DFT results

Within HSE, cubic antiperovskite Na3HTe is found to have a theoretical energy band gap of 3.53 eV. Within r²SCAN, Ta6W [C2/m] (+1.5% biaxial strain in the (010) plane) is found to have a theoretical energy band gap of 0.00 eV.